DFT results

Calculations on Al2 S2 Se1 in C2/m with r²SCAN+rVV10 shifted to the HSE06 gap yield a direct optical absorption onset E_onset at 1 μm⁻¹ of 3.11 eV, a calculated absorption onset relative to the band gap of 0.24 eV, a direct optical absorption onset E_onset at 10 μm⁻¹ of 3.99 eV, a linear absorption coefficient (direct transitions, 589 nm) of 0.00 per μm and an ideal solar conversion efficiency of a 0.5 micron thick PV cell without phonon-assisted absorption of 2.2 %.

Calculations on Ga in Cmcm (pressurized to 3 GPa) with PET-OMat-S (machine-learned potential) yield a minimum optical phonon frequency ω_min at the Γ point (imaginary modes negative) of 59.19 cm-1.

With r²SCAN+U, we obtain for Cu1 O4 Pt1 Zn1 in Imma an average copper spin moment with its induced spin polarisation included of 1 μ_B.

Calculations on B1 Hf6 Sn2 in P6̄2m with r2SCAN meta-GGA yield an unscreened plasma energy of the conduction electrons of 3.15 eV, a minimum principal-axis bare plasma energy ħω_p,min of 1.99 eV, a lowest plasmon frequency of 17.64 eV, an αs (opaque sample) of 47 %, a T_lum (film thickness 10 nm) of 23 % and a hyperbolic window width of 0.00 eV.

Calculations on a (011̄2)-oriented surface of Pd1 Rh2 Sc4 in R3̄m (terminated by half a plane of Pd, with 2 Sc beneath) with r2SCAN meta-GGA yield a work function Φ of 3.17 eV.

Calculations on LiIn2S3I in Cm with r²SCAN+rVV10 yield a hole eff. mass (b direction) of 0.35 m_0, a hole effective mass mh* at 5° from [001] of 6.9 m_0 and a hole effective mass at 5° from the normal to the bc plane of 21 m_0.

Calculations on As2 Co1 Hf3 Ti3 in P6̄2m with r2SCAN meta-GGA yield a real part of the dielectric function at 633 nm of 0.20 and an ε″(633 nm) of 19.

With r2SCAN meta-GGA, we obtain for a (001)-oriented surface of Au2 Si2 Sr1 in I4/mmm (terminated by half a plane of Sr, with Si beneath) a surface formation energy of 1.28 J m-2.

With HSE06 + spin-orbit coupling, we obtain for Si2 Te1 in Cmcm an undoped conductivity σ divided by scattering time τ at 300 K of 0.81 ×10¹⁸ per Ω m s, an undoped conductivity σ divided by scattering time τ at 600 K of 3.2 ×10¹⁸ per Ω m s and an undoped conductivity σ divided by scattering time τ at 900 K of 6.4 ×10¹⁸ per Ω m s.

With r²SCAN with HSE06 band edges, we obtain for Co at an interstitial site in B-Ta₂O₅ in C2/c (under the most favorable growth conditions for the defect) (remark: further charges may be stable) a ΔHf (EF = E_VBM + Eg/2) of -0.78 eV.

With r²SCAN+rVV10, we obtain for Bi5 Ca2 In5 in C2/m a hyperbolic window width of 0.00 eV and an average interband dielectric loss factor ε″ over the 800–2500 nm band of 55.

Calculations on Ta₂O₅-Sc₂O₃ glass (molar ratio 88:12) with r²SCAN+rVV10 (remark: a learned potential made the glass) yield a glass-limit thermal conductivity at 300 K from Cahill's formula of 0.77 W/(m K), a high-temperature limit of the Cahill-Pohl minimum thermal conductivity of 0.82 W/(m K), a speed of sound (longitudinal) of 4.03 km s⁻¹ and a transverse speed of sound of 2.21 km s⁻¹.